First-principles data

## amorphous Fe71B24W5
r2SCAN results
remark: a learned potential made the glass; this method failed its lab check
vibrational thermal conductivity at 300 K: 0.78 W/(m K)

## amorphous Co70B25W5
r2SCAN results
remark: a learned potential made the glass; this method failed its lab check
vibrational thermal conductivity at 300 K: 0.83 W/(m K)

## Co0.49Fe0.24Zr0.15Si0.12 metallic glass
r2SCAN results
remark: a learned potential made the glass; this method failed its lab check
vibrational thermal conductivity at 300 K: 0.77 W/(m K)

## Fe0.77B0.14Ni0.09 metallic glass
r2SCAN results
remark: a learned potential made the glass; some cells are partly ordered; this method failed its lab check
vibrational thermal conductivity at 300 K: 0.93 W/(m K)